First-principles data

compound	space group	functional	result
CsCl-type CsBr	No. 221	PET-OMAD-S (machine-learned potential)	cell volume (2 atoms) 76.11 Å³; volume per atom 38.06 Å³
CoSb2O6	No. 162	PET-OMat-S (machine-learned potential)	unit cell volume (Z = 1) 108.9 Å³; volume per atom 12.10 Å³
V6MoFe	Pm-3	HSE	cell volume V 103.6 Å³; number of atoms in the cell 8; volume per atom 12.95 Å³
SnSi2Ge3	No. 20	PET-OMat-S (machine-learned potential)	unit cell volume 582.1 Å³; number of formula units Z 4